Computed values

| crystal | space group | method | result |
|---|---|---|---|
| triclinic Ti2Ta4Nb5 | #2 | DFT-r2SCAN | bare conduction-electron plasma energy E_p 5.18 eV; minimum unscreened ħω_p over polarizations 4.84 eV; lowest-energy plasmon 10.12 eV; LSPR quality factor −ε′/ε″ (λ = 633 nm) 0.40; percentage of solar radiation absorbed by an opaque slab 32 %; luminous transmittance of a 10 nm thick film 31 % |
| tetragonal YCu3Ga4 | #123 | DFT-r2SCAN | bare conduction-electron plasma energy E_p 6.68 eV; minimum unscreened ħω_p over polarizations 4.72 eV; lowest-energy plasmon 14.04 eV; LSPR quality factor −ε′/ε″ (λ = 633 nm) 0.34; percentage of solar radiation absorbed by an opaque slab 30 %; luminous transmittance of a 10 nm thick film 24 % |
| cubic SrAg3Mn4O12 | #204 | r2SCAN+U | bare conduction-electron plasma energy E_p 2.94 eV; percentage of solar radiation absorbed by an opaque slab 65 %; luminous transmittance of a 10 nm thick film 55 %; average interband ε₂ between 800 and 2500 nm 10 |
| TaFe4Ag | F-43m | DFT-r2SCAN | bare conduction-electron plasma energy E_p 3.63 eV; lowest-energy plasmon 8.66 eV; LSPR quality factor −ε′/ε″ (λ = 633 nm) 0.01; percentage of solar radiation absorbed by an opaque slab 38 %; luminous transmittance of a 10 nm thick film 20 %; average interband ε₂ between 800 and 2500 nm 54 |
| tetragonal YScMg | #107 | DFT-r2SCAN | bare conduction-electron plasma energy E_p 2.83 eV; minimum unscreened ħω_p over polarizations 2.55 eV; lowest-energy plasmon 11.98 eV; LSPR quality factor −ε′/ε″ (λ = 633 nm) 0.03; percentage of solar radiation absorbed by an opaque slab 42 %; luminous transmittance of a 10 nm thick film 24 % |
| tetragonal CuAl | #123 | DFT-r2SCAN | bare conduction-electron plasma energy E_p 7.58 eV; minimum unscreened ħω_p over polarizations 7.15 eV; lowest-energy plasmon 16.88 eV; LSPR quality factor −ε′/ε″ (λ = 633 nm) 0.86; percentage of solar radiation absorbed by an opaque slab 23 %; luminous transmittance of a 10 nm thick film 14 % |
| orthorhombic Ta2CuAu | #25 | DFT-r2SCAN | bare conduction-electron plasma energy E_p 4.28 eV; minimum unscreened ħω_p over polarizations 3.44 eV; lowest-energy plasmon 16.44 eV; percentage of solar radiation absorbed by an opaque slab 45 %; luminous transmittance of a 10 nm thick film 18 %; hyperbolic window width 0.00 eV |
| MgNi2P2 | I4/mmm | DFT-r2SCAN | bare conduction-electron plasma energy E_p 5.05 eV; minimum unscreened ħω_p over polarizations 4.69 eV; lowest-energy plasmon 19.41 eV; percentage of solar radiation absorbed by an opaque slab 49 %; luminous transmittance of a 10 nm thick film 42 %; hyperbolic window width 0.00 eV |
| tetragonal DyPt2Ge2 | #139 | DFT-r2SCAN | bare conduction-electron plasma energy E_p 5.33 eV; minimum unscreened ħω_p over polarizations 4.91 eV; lowest-energy plasmon 14.87 eV; LSPR quality factor −ε′/ε″ (λ = 633 nm) 0.35; percentage of solar radiation absorbed by an opaque slab 41 %; luminous transmittance of a 10 nm thick film 40 % |
| Ca3Tl2Pb | Cmmm | DFT-r2SCAN | bare conduction-electron plasma energy E_p 5.36 eV; minimum unscreened ħω_p over polarizations 4.73 eV; lowest-energy plasmon 10.66 eV; LSPR quality factor −ε′/ε″ (λ = 633 nm) 1.7; percentage of solar radiation absorbed by an opaque slab 27 %; luminous transmittance of a 10 nm thick film 49 % |
| rhombohedral ScMg2Au4Al | #166 | DFT-r2SCAN | bare conduction-electron plasma energy E_p 5.87 eV; minimum unscreened ħω_p over polarizations 5.63 eV; lowest-energy plasmon 11.95 eV; LSPR quality factor −ε′/ε″ (λ = 633 nm) 0.72; percentage of solar radiation absorbed by an opaque slab 27 %; luminous transmittance of a 10 nm thick film 23 % |
| monoclinic SrAu4In5 | #12 | DFT-r2SCAN | bare conduction-electron plasma energy E_p 4.54 eV; minimum unscreened ħω_p over polarizations 3.27 eV; lowest-energy plasmon 10.33 eV; LSPR quality factor −ε′/ε″ (λ = 633 nm) 0.53; percentage of solar radiation absorbed by an opaque slab 31 %; luminous transmittance of a 10 nm thick film 22 % |
| Ir2InB2 | I4/mmm | DFT-r2SCAN | bare conduction-electron plasma energy E_p 3.26 eV; minimum unscreened ħω_p over polarizations 2.93 eV; lowest-energy plasmon 10.23 eV; percentage of solar radiation absorbed by an opaque slab 54 %; luminous transmittance of a 10 nm thick film 26 %; hyperbolic window width 0.00 eV |
| tetragonal CaZrAs | #139 | DFT-r2SCAN | bare conduction-electron plasma energy E_p 3.44 eV; minimum unscreened ħω_p over polarizations 1.65 eV; lowest-energy plasmon 15.31 eV; percentage of solar radiation absorbed by an opaque slab 53 %; luminous transmittance of a 10 nm thick film 49 %; hyperbolic window width 0.42 eV |
| cubic YbPd3B | #221 | DFT-r2SCAN | bare conduction-electron plasma energy E_p 3.39 eV; minimum unscreened ħω_p over polarizations 3.25 eV; percentage of solar radiation absorbed by an opaque slab 44 %; luminous transmittance of a 10 nm thick film 24 %; average interband ε₂ between 800 and 2500 nm 27 |
| Sc5CoAl4 | P4/mmm | DFT-r2SCAN | bare conduction-electron plasma energy E_p 3.15 eV; minimum unscreened ħω_p over polarizations 2.35 eV; lowest-energy plasmon 14.45 eV; percentage of solar radiation absorbed by an opaque slab 46 %; luminous transmittance of a 10 nm thick film 19 %; hyperbolic window width 0.00 eV |